Computed values

Crystal  Symmetry  Functional  Separation between the conduction band edge and the lowest unoccupied d level in G₀W₀ starting from HSE06 [eV]
MgTi2O4  I41/a, No. 88  spin-polarised G0W0@HSE06  0.00